Calculated properties

[r²SCAN] NiCr₂V₃ (space group P4/mmm): Curie temperature = 1220 K, mean field temperature = 1860 K, Curie Weiss temperature = -2580 K, magnon bandwidth = 693 meV
[r²SCAN] GeSi8C (space group R3m), -4.5% uniaxial strain along [11-20], other dimensions held: density of states within about 0.2 eV of the Fermi level = 0.072 states/eV per atom, energy relative to the unstrained cell = 22.72 meV/atom, uniaxial stress, positive in tension = -8.997 GPa